{"formula": "Ca2Ni3CuSiGe", "sg": "P3m1, trigonal", "xc": "AM05", "DOS within ~0.2 eV of EF [states/eV per atom]": 0.516}
{"formula": "WRh2", "sg": "I41/amd", "case": "(001) surface, 11.5 Å film", "xc": "r²SCAN+SOC", "DOS within ~0.2 eV of EF [states/eV per atom]": 0.809}
{"formula": "Pt5InGe", "sg": "P4/mmm", "xc": "r²SCAN+SOC", "DOS within ~0.2 eV of EF [states/eV per atom]": 0.452}
{"formula": "Mg2Y3Ag", "sg": "P4/mmm", "xc": "GGA-PBEsol", "DOS within ~0.2 eV of EF [states/eV per atom]": 1.044, "modulus of rigidity (Hill average) [GPa]": 24.55, "E_VRH [GPa]": 63.47, "second-order elastic constant C11 [GPa]": 73.00, "second-order elastic constant C12 [GPa]": 45.74, "second-order elastic constant C13 [GPa]": 41.00}